Simulation summary

At the WC level, Mg5Y (P4/mmm) shows a conventional cell volume of 142.0 Å³, a number of formula units Z of 1 and a volume per atom of 23.67 Å³.
At the r2SCAN level, Mg2IrAl3 (R-3m, No. 166) shows a conventional cell volume (hexagonal axes) of 298.6 Å³ and a number of atoms in the cell of 18.
According to r2SCAN, RbMg4AlV4Si16O48 (P-1, No. 2) has a conventional cell volume of 977.5 Å³ and a number of formula units Z of 1.
At the r²SCAN+U level, vanadium difluoride (P42/mnm, No. 136) shows a conventional cell volume (6 atoms) of 75.06 Å³ and a volume per atom of 12.51 Å³.
According to PBEsol, Ru2NiAl3 (Cmmm, No. 65) has a conventional cell volume (12 atoms) of 152.7 Å³ and a volume per atom of 12.73 Å³.
At the PBEsol level, CePd2Si2 (I4/mmm, No. 139) shows a conventional cell volume of 170.6 Å³, a number of atoms in the cell of 10 and a volume per atom of 17.06 Å³.
According to r2SCAN, yttrium disulfide (P21/c, No. 14) has a conventional cell volume (Z = 4) of 277.2 Å³.
At the SevenNet-l3i5 (machine-learned potential) level, HfZr2TiO8 (Pmm2, No. 25) shows a conventional cell volume of 134.8 Å³ and a number of formula units Z of 1.
According to r²SCAN+rVV10, WPd4 (I4/m, No. 87) has a conventional cell volume of 146.3 Å³, a number of formula units Z of 2 and a volume per atom of 14.63 Å³.
At the HSE06 level, K2SnH6 (Fm-3m) shows a conventional cell volume of 568.7 Å³ and a number of atoms in the cell of 36.
According to PET-OMat-S (machine-learned potential), Co2CuNiP2 (P-4m2) has a conventional cell volume of 67.12 Å³, a number of formula units Z of 1 and a volume per atom of 11.19 Å³.
At the PBE0 level, α-tetraphosphorus trisulfide (Pnma, No. 62) (remark: it relaxed far from the starting structure) shows a conventional cell volume of 1842 Å³, a number of atoms in the cell of 56 and a volume per atom of 32.90 Å³.
According to PET-OMAD-S (machine-learned potential), Hf8C3N3 (C2/m, No. 12) has a conventional cell volume of 377.0 Å³, a number of atoms in the cell of 28 and a volume per atom of 13.46 Å³.
According to MACE-MPA-0+D3(BJ) (machine-learned potential), sodium zinc orthosilicate (C2221, No. 20) has a conventional cell volume of 411.2 Å³, a number of formula units Z of 4 and a volume per atom of 12.85 Å³.
According to r2SCAN, In2GaAlP4 (Cm, No. 8) has a conventional cell volume of 365.9 Å³ and a number of formula units Z of 2.
According to r²SCAN+rVV10, SnPb2SiO8 (Immm, No. 71) has a conventional cell volume of 284.4 Å³ and a number of formula units Z of 2.
At the PET-MAD-S 1.6 (machine-learned potential) level, HfAs (Cmcm, No. 63) shows a conventional cell volume of 463.9 Å³ and a number of formula units Z of 12.
According to PBEsol+D4, AlB4P5 (R3m) has a conventional cell volume (hexagonal axes) of 383.5 Å³ and a number of formula units Z of 3.
At the r²SCAN+D3(BJ)-ATM level, Ta2Mo2O11 (R-3m, No. 166) shows a conventional cell volume (hexagonal axes, 45 atoms) of 695.2 Å³ and a volume per atom of 15.45 Å³.
At the r2SCAN level, Co2OsGe4Te2 (P21/c, No. 14) shows a conventional cell volume of 332.5 Å³ and a number of atoms in the cell of 18.
At the GFN1-xTB (tight binding) level, Ga4P2AsSb (Cm, No. 8) shows a conventional cell volume of 388.5 Å³, a number of formula units Z of 2 and a volume per atom of 24.28 Å³.
According to r2SCAN, Sr8Zr3TiGe4O24 (Pm-3m, No. 221) has a conventional cell volume of 488.4 Å³, a number of formula units Z of 1 and a volume per atom of 12.21 Å³.
According to r2SCAN, trizinc bis(orthophosphate) (P-1, No. 2) has a conventional cell volume of 145.3 Å³, a number of atoms in the cell of 13 and a volume per atom of 11.18 Å³.
At the PBE level, CeRh2Si (Cmcm) shows a conventional cell volume (16 atoms) of 293.6 Å³.
According to r2SCAN, Ba2RhIrGa6 (C2/m) has a conventional cell volume (20 atoms) of 442.8 Å³.
According to HISS, AlB4NP4 (R3m, No. 160) has a conventional cell volume (hexagonal axes) of 354.4 Å³ and a number of atoms in the cell of 30.
At the PBEsol level, Cs2NiO2 (I4/mmm) shows a conventional cell volume (Z = 2) of 253.8 Å³ and a volume per atom of 25.38 Å³.
According to MACE-MPA-0 (machine-learned potential), HfW2CN2 (P-3m1, No. 164) has a conventional cell volume (Z = 1) of 65.31 Å³.
According to HSE06+D3, yttrium orthoscandate (R-3, No. 148) has a conventional cell volume (hexagonal axes) of 380.1 Å³, a number of atoms in the cell of 30 and a volume per atom of 12.67 Å³.
At the HSE06 level, NiSiP2 (C2, No. 5) shows a conventional cell volume of 132.2 Å³ and a number of formula units Z of 2.
At the r2SCAN level, WAs (P63/mmc) shows a conventional cell volume (8 atoms) of 126.7 Å³.
At the PBEsol level, GaIn3O6 (R3) shows a conventional cell volume (hexagonal axes, 30 atoms) of 358.4 Å³.